1. RhTl2NaF6 (space group Fm-3m): PBE cell volume (Z = 4) 652.0 Å³